Simulation summary

1. Y$_{3}$Cu$_{4}$Zn$_{2}$(010) surface (space group C2/m, no. 12), 6.4 Å film: vdW-DF3-opt2 work function Φ 3.87 eV
2. Ba$_{2}$SnTeS$_{5}$ (space group Cmc2$_{1}$, no. 36): r²SCAN+rVV10 (remark: has imaginary modes; without LO-TO splitting) maximum zone-center phonon frequency (no LO-TO splitting) 330 1/cm